Calculated properties

At the r2SCAN shifted to the HSE06 gap level, Li$_{2}$PaUO$_{6}$ (R$\bar{3}$) shows a direct absorption edge (α = 1 μm⁻¹) of 3.93 eV, a computed E$_{onset}$ − E$_{g}$ of 0.10 eV, a direct absorption edge (α = 10 μm⁻¹) of 6.01 eV, an absorption coefficient at 589 nm from direct transitions of 0.00 per μm and a photovoltaic efficiency limit of a 0.5 μm film from direct optical transitions of 0.1 %.
According to r2SCAN+U shifted to the HSE06 gap, Na$_{2}$LiUO$_{4}$ (I4/mmm) has a direct absorption edge (α = 1 μm⁻¹) of 4.75 eV, a computed E$_{onset}$ − E$_{g}$ of 1.09 eV, a direct absorption edge (α = 10 μm⁻¹) of 5.67 eV, an absorption coefficient at 589 nm from direct transitions of 0.00 per μm and a photovoltaic efficiency limit of a 0.5 μm film from direct optical transitions of 0.0 %.